First-principles data

| Crystal | Symmetry | System | Functional | Result | experiment |
|---|---|---|---|---|---|
| tetragonal ZrNi4P2 | P4_2/mnm | (001)-oriented surface, 3.5 Å thick layer | PBEsol+DMFT | linear specific heat coefficient γ 20.685 mJ/(mol K²) | - |
| orthorhombic NbO2 | Pnma | - | PBEsol+DMFT | linear specific heat coefficient γ 7.203 mJ/(mol K²) | - |
| hexagonal SrZnGe | P6_3/mmc | - | DFT-r2SCAN | ΔE_hull 0.0 meV atom⁻¹; crystal binding energy relative to isolated atoms 3.01 eV/atom; density of states at the Fermi level 0.14 per eV per atom; unrenormalized Sommerfeld coefficient γ_0 0.96 mJ/(mol K²); mass per unit volume 5.11 g cm⁻³ | - |
| cubic CsVP2 | Fd-3m | - | PBEsol+DMFT | linear specific heat coefficient γ 4.128 mJ/(mol K²) | - |
| La2Pd4AgSi3 | P-4m2 | - | DFT-r2SCAN | ΔE_hull 52 meV atom⁻¹; crystal binding energy relative to isolated atoms 4.92 eV/atom; density of states at the Fermi level 0.52 per eV per atom; unrenormalized Sommerfeld coefficient γ_0 12.3 mJ/(mol K²); mass per unit volume 7.81 g cm⁻³ | - |
| rock-salt VN | Fm-3m | - | PBEsol+DMFT | linear specific heat coefficient γ 5.624 mJ/(mol K²) | Sommerfeld coefficient = 8.6 mJ/(mol K²) (B1, low-temperature specific heat) |
| In3O3N | R-3m | - | DFT-r2SCAN | vib. entropy (50 K) 11.2 J/(mol K); vib. entropy (100 K) 39.9 J/(mol K); vib. entropy (200 K) 100.8 J/(mol K); vib. entropy (298 K) 151.2 J/(mol K); vib. entropy (600 K) 259.0 J/(mol K); vib. entropy (1000 K) 344.4 J/(mol K) | - |
| Ag12Au3Ga | P4/mmm | - | DFT-r2SCAN | ΔE_hull 21 meV atom⁻¹; crystal binding energy relative to isolated atoms 3.01 eV/atom; density of states at the Fermi level 0.27 per eV per atom; unrenormalized Sommerfeld coefficient γ_0 10.2 mJ/(mol K²); mass per unit volume 11.78 g cm⁻³; energy of formation including the spin-orbit interaction -0.038 eV/atom | - |
| Fe2Co5Pt5 | C2/m | - | DFT-r2SCAN | ΔE_hull 80 meV atom⁻¹; crystal binding energy relative to isolated atoms 5.27 eV/atom; density of states at the Fermi level 0.65 per eV per atom; unrenormalized Sommerfeld coefficient γ_0 18.2 mJ/(mol K²); mass per unit volume 14.52 g cm⁻³; energy of formation including the spin-orbit interaction -0.144 eV/atom | - |
| Ba2Ag3In2 | Cmcm | - | DFT-r2SCAN | ΔE_hull 47 meV atom⁻¹; crystal binding energy relative to isolated atoms 2.86 eV/atom; density of states at the Fermi level 0.49 per eV per atom; unrenormalized Sommerfeld coefficient γ_0 8.19 mJ/(mol K²); mass per unit volume 6.80 g cm⁻³ | - |
| orthorhombic BaLaPd2In4 | Amm2 | - | DFT-r2SCAN | ΔE_hull 46 meV atom⁻¹; crystal binding energy relative to isolated atoms 3.67 eV/atom; density of states at the Fermi level 0.55 per eV per atom; unrenormalized Sommerfeld coefficient γ_0 10.40 mJ/(mol K²); mass per unit volume 7.79 g cm⁻³ | - |
| La5In4Ge | P4/mmm | - | DFT-r2SCAN | ΔE_hull 61 meV atom⁻¹; crystal binding energy relative to isolated atoms 3.99 eV/atom; density of states at the Fermi level 0.49 per eV per atom; unrenormalized Sommerfeld coefficient γ_0 11.6 mJ/(mol K²); mass per unit volume 6.81 g cm⁻³ | - |
| hexagonal Ba3Sr3As4P2 | P-62m | - | DFT-r2SCAN | min. optical phonon freq. at Γ (imag. as negative) 77.57 cm-1; isotropically averaged linear thermal expansion coefficient (TEC) at 300 K 11.93 ppm/K; Grüneisen coefficient at a temperature of 300 K 1.194; heat capacity at constant pressure (300 K) 292.1 J/(mol K); S(298.15 K) 483.8 J/(mol K) | - |
| AlB2-type NbB2 | P6/mmm | - | PBEsol+DMFT | linear specific heat coefficient γ 2.709 mJ/(mol K²) | Sommerfeld coefficient = 2.361 mJ/(mol K²) |
| tetragonal In2BiSb | I-42d | - | r2SCAN+rVV10 | vib. entropy (50 K) 42.8 J/(mol K); vib. entropy (100 K) 88.8 J/(mol K); vib. entropy (200 K) 150.0 J/(mol K); vib. entropy (298 K) 188.0 J/(mol K); vib. entropy (600 K) 256.8 J/(mol K); vib. entropy (1000 K) 307.6 J/(mol K) | - |
| VCo3Ni2 | C2/m | - | PBEsol+DMFT | linear specific heat coefficient γ 38.304 mJ/(mol K²) | - |